DFT results

- HP3-SiS2: DFT-r2SCAN (remark: signs depend on the cell's orientation) linear electrooptic coefficient r41 (ionic term) -0.55 pm/V, linear electrooptic coefficient r63 (ionic term) -0.44 pm/V
- AgAlSiSe4 [I-4]: r2SCAN and r2SCAN+rVV10 (remark: signs depend on the cell's orientation) linear electrooptic coefficient r41 (ionic term) -0.99 pm/V, linear electrooptic coefficient r63 (ionic term) -0.49 pm/V, linear electrooptic coefficient r51 (ionic term) 0.07 pm/V, linear electrooptic coefficient r13 (ionic term) 0.05 pm/V
- Bi2ZnPdO6 [R3]: DFT-r2SCAN (remark: signs depend on the cell's orientation) linear electrooptic coefficient r13 (ionic term) 5.71 pm/V, linear electrooptic coefficient r33 (ionic term) 3.46 pm/V, linear electrooptic coefficient r51 (ionic term) 4.58 pm/V, linear electrooptic coefficient r11 (ionic term) -3.39 pm/V, linear electrooptic coefficient r41 (ionic term) -2.58 pm/V, linear electrooptic coefficient r22 (ionic term) 1.56 pm/V
- WMo2Se6 [P3m1]: r2SCAN and r2SCAN+rVV10 (remark: signs depend on the cell's orientation) linear electrooptic coefficient r33 (ionic term) 0.02 pm/V, linear electrooptic coefficient r22 (ionic term) 0.03 pm/V, linear electrooptic coefficient r51 (ionic term) 0.01 pm/V, linear electrooptic coefficient r13 (ionic term) 0.00 pm/V
- cubic Na3PSe4 [I-43m]: DFT-r2SCAN (remark: signs depend on the cell's orientation) linear electrooptic coefficient r41 (ionic term) 0.06 pm/V